Calculated properties

With r²SCAN, we obtain for HfMn2 (P6_3/mmc) (ISPIN = 1) a mass density of 11.64 g/cm³, a cohesive energy of 4.22 eV atom⁻¹ and a DOS(EF) of 1.23 per eV per atom.